DFT results

rhombohedral O1 P1 Sm1 Zn1 in R-3m, evaluated at temperature T = 300 K by r2SCAN meta-GGA -> a-axis lattice thermal conductivity of a single 100 nm grain 6.0 W/m-K, lattice contribution to the thermal conductivity along b within one grain of size 100 nm 6.0 W/m-K, lattice contribution to the thermal conductivity along c within one grain of size 100 nm 2.6 W/m-K